{"formula": "rhombohedral NaNbSe₃ (sodium niobium selenide)", "sg": "R3̄", "xc": "SevenNet-0+D3(BJ) (machine-learned potential)", "cell volume (hexagonal axes) [Å³]": 755.1, "number of atoms in the cell": 30, "volume per atom [Å³]": 25.17}
{"formula": "monoclinic Cu₂C₂N₂SeS", "sg": "Pm", "xc": "DFT-PBEsol", "cell volume [Å³]": 142.6, "number of formula units Z": 1}
{"formula": "tetragonal AuInTe₂ (gold indium telluride)", "sg": "I4̄2m", "xc": "DFT-r2SCAN", "cell volume [Å³]": 558.4, "number of formula units Z": 4}
{"formula": "tetragonal Ru-Co-Ga compound RuCo₂Ga₃", "sg": "P4/mmm", "xc": "DFT-PBEsol", "cell volume (Z = 1) [Å³]": 72.79, "volume per atom [Å³]": 12.13}
{"formula": "orthorhombic Hf₃CO₄", "sg": "Pnma", "xc": "DFT-r2SCAN", "cell volume (Z = 4) [Å³]": 349.8, "volume per atom [Å³]": 10.93}
{"formula": "tetragonal Ba₄ZnO₅ (barium zinc oxide)", "sg": "I4", "xc": "DFT-HSE06", "cell volume (20 atoms) [Å³]": 384.4}
{"formula": "Sc3Zr2S8", "sg": "C2/m", "xc": "DFT-r2SCAN", "cell volume (26 atoms) [Å³]": 564.2}
{"formula": "trigonal Al₂GaP₂As", "sg": "P3m1", "xc": "PBEsol+D3(BJ)", "cell volume [Å³]": 124.9, "number of atoms in the cell": 6, "volume per atom [Å³]": 20.82}
{"formula": "MnInF6", "sg": "R-3m", "xc": "HISS", "cell volume (hexagonal axes, Z = 3) [Å³]": 287.4}
{"formula": "monoclinic TiZrCu₂Tl₂Te₆", "sg": "C2/m", "xc": "DFT-PBEsol", "cell volume [Å³]": 626.2, "number of atoms in the cell": 24}
{"formula": "tetragonal Hf-Ti-Nb-Pb compound HfTiNbPb", "sg": "P4mm", "xc": "DFT (LDA)", "cell volume [Å³]": 76.00, "number of formula units Z": 1}
{"formula": "Y3HfCu2", "sg": "P4/mmm", "xc": "DFT-HSE06", "cell volume (6 atoms) [Å³]": 139.4}
{"formula": "trigonal Al₂Ba₃SiO₈", "sg": "P3m1", "xc": "DFT-r2SCAN", "cell volume (Z = 1) [Å³]": 193.9}
{"formula": "UAs2", "sg": "P4/nmm", "xc": "DFT-PBE", "cell volume (Z = 2) [Å³]": 127.1, "volume per atom [Å³]": 21.19}
{"formula": "rhombohedral Ni₆Al₃Si (nickel aluminum silicide)", "sg": "R3m", "xc": "DFT-r2SCAN", "cell volume (hexagonal axes) [Å³]": 336.3, "number of atoms in the cell": 30}
{"formula": "cubic hafnium monosilicide (HfSi)", "sg": "F4̄3m", "xc": "SevenNet-l3i5 (machine-learned potential)", "cell volume (8 atoms) [Å³]": 227.2}
{"formula": "hexagonal lithium chloride (LiCl)", "sg": "P6₃mc", "xc": "CHGNet 0.3.0 (machine-learned potential)", "cell volume [Å³]": 86.28, "number of atoms in the cell": 4}
{"formula": "rhombohedral Ta₂AlC (tantalum aluminum carbide)", "sg": "R3m", "xc": "DFT-r2SCAN", "cell volume (hexagonal axes) [Å³]": 171.4, "number of formula units Z": 3}
{"formula": "CsTl4Br5", "sg": "R-3m", "xc": "DFT-PBE", "cell volume (hexagonal axes) [Å³]": 1084, "number of atoms in the cell": 30}
{"formula": "orthorhombic Hf₃Fe₂Si₃ (hafnium iron silicide)", "sg": "Cmcm", "xc": "DFT-PBEsol", "cell volume [Å³]": 475.8, "number of atoms in the cell": 32, "volume per atom [Å³]": 14.87}
{"formula": "monoclinic NiMgLa₃SrO₈", "sg": "Cm", "xc": "r²SCAN+U", "cell volume (28 atoms) [Å³]": 371.0, "volume per atom [Å³]": 13.25}
{"formula": "Y4AuCd", "sg": "P4/mmm", "xc": "DFT-r2SCAN", "cell volume [Å³]": 167.8, "number of formula units Z": 1}
{"formula": "Mg2Ge2As3P", "sg": "C2", "xc": "DFT-HSE06", "cell volume [Å³]": 383.8, "number of atoms in the cell": 16}
{"formula": "rhombohedral NbVIn₂C (niobium vanadium indium carbide)", "sg": "R3m", "xc": "DFT-r2SCAN", "cell volume (hexagonal axes, 15 atoms) [Å³]": 249.0}